First-principles data

r2SCAN + spin-orbit coupling gives Fe1 Ru3 Ti4 (Pmmm, #47) a magnetic anisotropy constant of 0.0045 MJ/m³.
r2SCAN + spin-orbit coupling gives Al2 Cu4 Fe1 Zn1 (P4/mmm, #123) a magnetic anisotropy constant of -0.55 MJ/m³, a magnetic anisotropy energy of -0.35 meV per magnetic atom and a spin magnetisation of 0.32 T.
r2SCAN + spin-orbit coupling gives Mn2 O8 Ti3 (C2/m, #12) a magnetic anisotropy constant of 0.030 MJ/m³ and a magnetic anisotropy energy of 0.014 meV per magnetic atom.
r2SCAN + spin-orbit coupling predicts that Fe1 Pt2 Rh1 (P4/mmm, #123) has a magnetic anisotropy constant of 5.23 MJ/m³, a magnetic anisotropy energy of 1.9 meV per magnetic atom, a magnetic anisotropy field of 14 T, a magnetic hardness parameter of 2.70, a bound on the energy product of 179 kJ/m³ and a spin magnetisation of 0.95 T.
r2SCAN + spin-orbit coupling gives Cr2 Mn1 O8 Tl1 (C2/m, #12) a magnetic anisotropy constant of 0.67 MJ/m³ and a magnetic anisotropy energy of 0.79 meV per magnetic atom.
r2SCAN + spin-orbit coupling predicts that C1 Cr2 Ge2 Y2 (C2/m, #12) has a magnetic anisotropy constant of 0.074 MJ/m³ and a magnetic anisotropy energy of 0.028 meV per magnetic atom.
r2SCAN + spin-orbit coupling predicts that MgCoPt2 (P4/mmm) has a magnetic anisotropy constant of -2.22 MJ/m³, a magnetic anisotropy energy of -0.80 meV per magnetic atom and a spin magnetisation of 0.50 T.
r2SCAN + spin-orbit coupling gives Fe1 La2 N3 (C2/c, #15) a magnetic anisotropy constant of 0.27 MJ/m³ and a magnetic anisotropy energy of 0.15 meV per magnetic atom.
r2SCAN + spin-orbit coupling gives Ni4Pd (Immm) a magnetic anisotropy constant of 0.065 MJ/m³, a magnetic anisotropy energy of 0.0058 meV per magnetic atom and a spin magnetisation of 0.67 T.
r2SCAN + spin-orbit coupling predicts that Mn2 Pt1 Ta1 (P4/mmm, #123) has a magnetic anisotropy constant of -1.72 MJ/m³, a magnetic anisotropy energy of -0.32 meV per magnetic atom and a spin magnetisation of 0.98 T.
r2SCAN + spin-orbit coupling predicts that Fe2 Ga1 Pd6 (C2/m, #12) has a magnetic anisotropy constant of 0.34 MJ/m³, a magnetic anisotropy energy of 0.14 meV per magnetic atom, a magnetic anisotropy field of 1.3 T, a magnetic hardness parameter of 0.96, a bound on the energy product of 93 kJ/m³ and a spin magnetisation of 0.68 T.
r2SCAN + spin-orbit coupling predicts that KMgMoCl6 (P-31c) has a magnetic anisotropy constant of 0.019 MJ/m³ and a spin magnetisation of 0.14 T.